- SnPbBi2O4Cl2 (Amm2): MACE-MPA-0 (machine-learned potential) unit cell volume (Z = 2) 399.3 Å³
- Lu₂Ge₂O₇ (C2/m): r²SCAN cell volume (22 atoms) 298.5 Å³
- Ta₉Sn₂Pb (C2/m): vdW-DF-C09 cell volume V 445.3 Å³, number of formula units Z 2
- Be₂SiC₂ (P4̄m2): r²SCAN unit cell volume (35 atoms) 285.9 Å³, volume per atom 8.170 Å³
- BaV₂O₆ (C222): r²SCAN unit-cell volume 851.6 Å³, number of formula units Z 6
- MgCoPI (Pmm2): GGA-PBEsol (remark: doubtful: it relaxed to a cell whose proportions differ from the given one's by over 8%) unit cell volume 94.61 Å³, number of atoms in the cell 4
- rutile-type VF₂: CHGNet 0.3.0 (machine-learned potential) unit cell volume (Z = 2) 79.14 Å³
- Pb₃Hf₂O₁₀ (Pbcn): r²SCAN cell volume 785.4 Å³, number of formula units Z 4
- Sr₂Au₁₇ (R3̄m): r²SCAN unit cell volume (hexagonal axes, 57 atoms) 1137 Å³, volume per atom 19.94 Å³
- WMoSe4 (P21/m): PBE+D3(BJ) unit cell volume (12 atoms) 243.7 Å³
- Hf₂MoPt (Fm3̄m): r²SCAN volume of the unit cell 284.8 Å³, number of atoms in the cell 16
- ScAuP2Se6 (P-31c): MACE-MPA-0+D3(BJ) (machine-learned potential) cell volume 463.5 Å³, number of atoms in the cell 20
- Cs₄Ca₄AsPSb₂ (I4mm): GGA-PBEsol volume of the unit cell 918.3 Å³, number of formula units Z 2
- cubic perovskite PbSnO₃ (Pm3̄m): GGA-PBE cell volume V 69.67 Å³, number of formula units Z 1
- Ca3NSb (Pm-3m): GGA-PBE unit cell volume (5 atoms) 115.8 Å³
- PbMn₂F₆ (P3̄1m): HSE volume of the conventional unit cell (9 atoms) 141.9 Å³